Simulation summary

* calcium hexaboride (CaB₆) (Pm3̄m, no. 221): r²SCAN volume of the unit cell (7 atoms) 70.77 Å³
* Pd3 Pt5 (R3̄m, no. 166): SevenNet-0 (machine-learned potential) volume of the conventional unit cell (hexagonal axes, Z = 3) 374.3 Å³
* Mg1 Mo5 S8 (F4̄3m, no. 216): AM05 unit-cell volume 1011 Å³, number of atoms in the cell 56
* Bi1 Sb1 Se3 (Cc, no. 9): GGA-PBE cell volume (20 atoms) 609.7 Å³, volume per atom 30.48 Å³
* Al1 H1 O3 Sr2 (I4mm, no. 107): r2SCAN+rVV10 volume of the conventional unit cell 179.1 Å³, number of atoms in the cell 14
* Al8 C8 Sr1 Y2 (P2/m, no. 10): r²SCAN unit-cell volume 265.2 Å³, number of formula units Z 1, volume per atom 13.96 Å³
* Au3 Pd2 Zn1 (P1̄, no. 2): r²SCAN unit cell volume 192.1 Å³, number of formula units Z 2
* Ag3 Mg4 Pt1 Sb4 (P4̄3m, no. 215): PET-OMAD-S (machine-learned potential) unit cell volume (Z = 1) 264.4 Å³
* As1 Eu1 Ni1 (P6₃/mmc, no. 194): PBE+U unit-cell volume 254.9 Å³, number of atoms in the cell 12
* Cs1 Ir1 S2 (R3̄m, no. 166): SOGGA volume of the unit cell (hexagonal axes) 256.3 Å³, number of atoms in the cell 12, volume per atom 21.36 Å³
* ordered CuCl₀.₅Br₀.₅ (Amm2, no. 38): GGA-PBEsol volume of the unit cell (8 atoms) 135.8 Å³
* Ca5 Rh1 (C2/m, no. 12): r²SCAN unit-cell volume (12 atoms) 414.7 Å³
* Ca2 O1 Sb2 Zn2 (P6₃/mmc, no. 194): GGA-PBEsol volume of the unit cell 304.6 Å³, number of atoms in the cell 14
* Ge1 Ru2 Si1 (P4/mmm, no. 123): MACE-MPA-0 (machine-learned potential) unit cell volume 52.83 Å³, number of formula units Z 1, volume per atom 13.21 Å³
* Cd1 Li2 Sn1 Te4 (I4̄2m, no. 121): r²SCAN unit cell volume 527.9 Å³, number of formula units Z 2
* Co1 Nb8 Si2 Te8 (Pccm, no. 49): r2SCAN+rVV10 unit cell volume (Z = 2) 937.8 Å³